{"formula": "RbIrTe2", "sg": "R-3m, #166", "xc": "PBE", "unit-cell volume (hexagonal axes, Z = 3) [Å³]": 361.4}